compound; space group; system; method; transition level above valence band (+1/0) [eV]; transition level below conduction band (+1/0) [eV]; transition level above valence band (0/-1) [eV]; transition level below conduction band (0/-1) [eV]
PdBaTeO₆; P312; F incorporated on the O sublattice (F(O)); r²SCAN with HSE06 band edges; 1.82; 1.50; 2.95; 0.37